## BaB4S7 [Pmn21, no. 31]
r²SCAN results
shortest B–S bond length: 1.89 Å
shortest Ba–S bond length: 3.22 Å

## BeCd3SeTe3 [Amm2]
GGA-PBEsol results
isotropic aggregate VS: 1.776 km/s
ΘD (elastic): 192.2 K

## Si3Ge(110) [P-4m2] [diamond structure (100)]/SrBi2Ta2O9(100) [Cmc21]
r2SCAN+rVV10 with HSE06 band edges results
valence-band edge of Si3Ge above that of SrBi2Ta2O9: 2.91 eV
conduction-band edge of Si3Ge above that of SrBi2Ta2O9: 0.00 eV

## Ba4In2Te2Se5 [P4/mbm, no. 127]
r2SCAN and r2SCAN+rVV10 results
ε(0): 13.5